First-principles data

We ran HSEsol on In₃₁GaSe₃₂S₁₆ (Cm, no. 8) and found that its net moment is 0.00 μB per formula unit. When VCo₇ (P-6m2, no. 187) is calculated with r2SCAN meta-GGA (remark: doubtful), the magnetic moment is 8.92 μB per formula unit. When NaMgAs (P4/nmm, no. 129) is calculated with r²SCAN+rVV10, the net magnetic moment is 0.00 μB/formula unit. When K2Ni(CO3)2 (R-3m) is calculated with r2SCAN meta-GGA, the magnetic moment is 0.00 μB per formula unit. When Ag₂FeC₂O₆ (R-3, no. 148) is calculated with r2SCAN meta-GGA, the total magnetic moment is 0.00 μB/formula unit. We ran PBE+U on MgVCrO₄ (C2/c, no. 15) and found that its total spin moment is 0.00 μB/formula unit. When V₈RuSn₄Si₂ (I-42m, no. 121) is calculated with DFT (PBE), the magnetic moment is 0.00 μB per formula unit. When Ca3SbN (P63/mmc) is calculated with r²SCAN+rVV10, the magnetic moment per formula unit is 0.00 μB. When Ag2InAs (P4/nmm) is calculated with r²SCAN+rVV10, the total magnetic moment per formula unit is 0.00 μB. We ran r2SCAN meta-GGA on C14 TaCo₂ (remark: the magnetic order is undecided) and found that its net moment per formula unit is 3.17 μB. We ran r²SCAN+rVV10 on Mg3BiSb (P3m1) and found that its total magnetic moment is 0.00 μB per formula unit. We ran r2SCAN meta-GGA on NiCuH (P4/mmm, no. 123) and found that its total spin moment is 0.00 μB/formula unit.